Calculated properties

Task: estimate the r²SCAN+rVV10 result for the rubidium uranium plutonium sulfide Rb2UPuS4 (#10).
Answer: degree of transport spin polarisation 100 %

Task: estimate the r²SCAN+rVV10 result for K2NbI8 (C2/m).
Answer: degree of transport spin polarisation 8 %

Q: What does r²SCAN+U give for Ti2O3F (Pmn21)?
A: The degree of transport spin polarisation is 100 %.

Q: What does r²SCAN+rVV10 give for the cesium indium plutonium selenide CsInPuSe3 (#11)?
A: The degree of transport spin polarisation is -30 %.